Compound & Space group & Case & Theory & Remark & Result \\
\hline
Ba$_2$RbCl$_5$ & No. 71 & - & r2SCAN+rVV10 & - & m*$_h$,a 9.3 m₀; hole eff. mass (c direction) 31 m₀ \\
SnIn$_2$Ag$_{12}$Au & No. 99 & - & N12 & - & average DOS within approximately ±0.4 eV of the Fermi level 0.294 states/eV per atom \\
BaIr2Ge2 & I4/mmm & - & r²SCAN & - & PDOS(E$_F$) of barium 5d orbitals per eV per atom of Ba 0.13; PDOS(E$_F$) of iridium 5d orbitals per eV per atom of Ir 0.20; PDOS(E$_F$) of germanium 4s orbitals per eV per atom of Ge 0.040; PDOS(E$_F$) of germanium 4p orbitals per eV per atom of Ge 0.16 \\
GaInZnTe$_2$Se$_2$ & No. 1 & - & r2SCAN+rVV10 & - & average Bader volume of Zn 15.9 Å³; average Bader volume of In 22.4 Å³; average Bader volume of Ga 16.4 Å³; average Bader volume of Te 39.8 Å³; average Bader volume of Se 33.4 Å³ \\
CaF$_2$(110)/rhombohedral LaAlO$_3$(11$\bar{2}$0) heterojunction, fit 2 & - & - & r2SCAN+rVV10 with HSE06 band edges & - & hole barrier from CaF$_2$ into LaAlO$_3$ -2.79 eV; electron barrier from LaAlO$_3$ into CaF$_2$ 1.46 eV \\
In$_2$Ni & No. 225 & - & GGA-PBEsol & - & bulk modulus B 94 GPa \\
Ga$_4$Ir$_4$LaCa & No. 123 & - & r²SCAN & metallic, and in good metals electrons carry most of the heat & Pugh's ratio B/G 2.27; longitudinal speed of sound 4.21 km/s; transverse wave speed c$_T$ 2.21 km/s; v$_m$ 2.48 km/s; T$_D$ 279 K; minimum lattice thermal conductivity 0.69 W m-1 K-1 \\
BiAgF$_4$ & No. 123 & (100) slab, a half layer of AgF$_2$ termination above BiF$_2$, from the bulk band edges & HSE06 & - & CBM depth below vacuum 3.78 eV \\